{"formula": "orthorhombic V12CrSn3", "sg": "Pmmm, #47", "case": "119Sn Mössbauer spectrum", "xc": "r2SCAN meta-GGA", "mean isomer shift against CaSnO3 or SnO2 [mm/s]": 1.46}
{"formula": "orthorhombic Ca2IrPtSn4", "sg": "Amm2, #38", "case": "119Sn Mössbauer spectrum", "xc": "r2SCAN meta-GGA", "mean isomer shift against CaSnO3 or SnO2 [mm/s]": 1.87}
{"formula": "orthorhombic La2Pd3Sn5", "sg": "Ibam, #72", "case": "119Sn Mössbauer spectrum", "xc": "r2SCAN meta-GGA", "mean isomer shift against CaSnO3 or SnO2 [mm/s]": 1.89}
{"formula": "Gd3Cu4Sn4", "sg": "Immm", "case": "119Sn Mössbauer spectrum", "xc": "r2SCAN meta-GGA", "mean isomer shift against CaSnO3 or SnO2 [mm/s]": 1.70}
{"formula": "monoclinic AgAu2Sn6", "sg": "C2/m, #12", "case": "119Sn Mössbauer spectrum", "xc": "r2SCAN meta-GGA", "mean isomer shift against CaSnO3 or SnO2 [mm/s]": 2.35}
{"formula": "tetragonal InSn3Se4", "sg": "P4/mmm, #123", "case": "119Sn Mössbauer spectrum", "xc": "r²SCAN+rVV10", "mean isomer shift against CaSnO3 or SnO2 [mm/s]": 3.66}
{"formula": "monoclinic CaSn2GeTe4", "sg": "P2/m, #10", "case": "119Sn Mössbauer spectrum", "xc": "r²SCAN+rVV10", "mean isomer shift against CaSnO3 or SnO2 [mm/s]": 3.65}
{"formula": "trigonal Sn3As2S6", "sg": "P-3, #147", "case": "119Sn Mössbauer spectrum", "xc": "r²SCAN+rVV10", "mean isomer shift against CaSnO3 or SnO2 [mm/s]": 3.93}
{"formula": "La7Co2Sn3", "sg": "Cmmm", "case": "119Sn Mössbauer spectrum", "xc": "r2SCAN meta-GGA", "mean isomer shift against CaSnO3 or SnO2 [mm/s]": 1.87}
{"formula": "orthorhombic Ca11Au4Sn9", "sg": "Cmmm, #65", "case": "119Sn Mössbauer spectrum", "xc": "r2SCAN meta-GGA", "mean isomer shift against CaSnO3 or SnO2 [mm/s]": 2.13}
{"formula": "orthorhombic ScNiSn2", "sg": "Cmcm, #63", "case": "119Sn Mössbauer spectrum", "xc": "r2SCAN meta-GGA", "mean isomer shift against CaSnO3 or SnO2 [mm/s]": 1.66}
{"formula": "YIrSn3", "sg": "I4mm", "case": "119Sn Mössbauer spectrum", "xc": "r2SCAN meta-GGA", "mean isomer shift against CaSnO3 or SnO2 [mm/s]": 1.95}
{"formula": "tetragonal BaFeSn3", "sg": "I4mm, #107", "case": "119Sn Mössbauer spectrum", "xc": "r2SCAN meta-GGA", "mean isomer shift against CaSnO3 or SnO2 [mm/s]": 2.21}
{"formula": "triclinic C10H22O4SeSn2", "sg": "P-1, #2", "case": "119Sn Mössbauer spectrum", "xc": "r²SCAN+rVV10", "mean isomer shift against CaSnO3 or SnO2 [mm/s]": 1.35}
{"formula": "orthorhombic Sn3Br5Cl", "sg": "Cmmm, #65", "case": "119Sn Mössbauer spectrum", "xc": "r²SCAN+rVV10", "mean isomer shift against CaSnO3 or SnO2 [mm/s]": 4.21}